Simulation summary

| Formula | Symmetry | Method | Result |
|---|---|---|---|
| Mg2HfTiAg8 | Immm | PBEsol | volume of the conventional unit cell 411.1 Å³; number of atoms in the cell 24 |
| NiSb2Si2O10 | P21/c | r2SCAN+U | volume of the conventional unit cell 360.9 Å³; number of atoms in the cell 30; volume per atom 12.03 Å³ |
| Sc3Y2AlN6 | C2 | PET-OMat-S+D3(BJ) (machine-learned potential) | volume of the conventional unit cell 285.7 Å³; number of formula units Z 2 |
| CdIrF6 | R-3 | SevenNet-l3i5 (machine-learned potential) | volume of the conventional unit cell (hexagonal axes, 24 atoms) 385.7 Å³ |